{"compound": "CsK2P", "space_group": "No. 225", "method": "BEEF-vdW", "incompressibility [GPa]": 14}
{"compound": "MnFe6In4AlO18", "space_group": "No. 1", "method": "r2SCAN+U+rVV10", "incompressibility [GPa]": 202}
{"compound": "CaHfIr2Al", "space_group": "No. 119", "method": "r²SCAN", "incompressibility [GPa]": 131}
{"compound": "Mn24Al5", "space_group": "No. 217", "method": "r²SCAN", "incompressibility [GPa]": 75}
{"compound": "CdHg2Zn2Te5", "space_group": "No. 160", "method": "Stillinger-Weber (force field)", "incompressibility [GPa]": 47}
{"compound": "ScPtGa", "space_group": "Pnma", "method": "r²SCAN", "incompressibility [GPa]": 135}
{"compound": "TmRh3C", "space_group": "No. 221", "method": "r²SCAN", "incompressibility [GPa]": 222}
{"compound": "SnMo6Se8", "space_group": "R-3", "method": "PBEsol", "incompressibility [GPa]": 71}